{"formula": "tetragonal NaLi₂AgI₄", "sg": "I-42m", "xc": "r2SCAN meta-GGA", "calculated smallest valence-to-conduction band gap at the same k-point [eV]": 3.692}
{"formula": "Mg2TaMoO6", "sg": "R3", "case": "at 300 K", "xc": "r²SCAN+U", "phonon frequency below which 50% of the heat is carried [1/cm]": 67, "phonon frequency below which 90% of the heat is carried [1/cm]": 125}